Formula & Symmetry & System & Functional & Result \\
\hline
tetragonal RuCoNiAl3 intermetallic & P4mm, #99 & +1% (110) biaxial strain & hybrid DFT (HSE06) & lowest zone-center optical phonon frequency (negative if imaginary) 131.3 cm⁻¹ \\
tetragonal CaSiO2S & P4mm, #99 & - & MACE-MPA-0 (machine-learned potential) & lowest zone-center optical phonon frequency (negative if imaginary) 185.8 cm⁻¹ \\
trigonal Sn6STe5 & P-3m1, #164 & - & DFT (r2SCAN) & lowest zone-center optical phonon frequency (negative if imaginary) -70.47 cm⁻¹ \\
trigonal NaInW2O8 (sodium indium double tungstate) & P-3m1, #164 & - & DFT (r2SCAN) & lowest zone-center optical phonon frequency (negative if imaginary) 43.72 cm⁻¹; average high-frequency dielectric constant 2.988; isotropically averaged refractive index n(λ → ∞) 1.729; optical anisotropy Δn (n_e − n_o) -0.050 \\
monoclinic RbCsH2S2 & Pm, #6 & - & DFT-PBEsol & lowest zone-center optical phonon frequency (negative if imaginary) 16.46 cm⁻¹ \\
monoclinic Ge5Si3 & Cm, #8 & - & GFN1-xTB (tight binding) & lowest zone-center optical phonon frequency (negative if imaginary) 58.82 cm⁻¹ \\
KCoS2 & R3m & - & PET-OMat-S (machine-learned potential) & lowest zone-center optical phonon frequency (negative if imaginary) 106.6 cm⁻¹ \\
orthorhombic In4AsSb3 & Pmm2, #25 & -1% (001) biaxial strain & DFT-PBEsol & lowest zone-center optical phonon frequency (negative if imaginary) 34.57 cm⁻¹ \\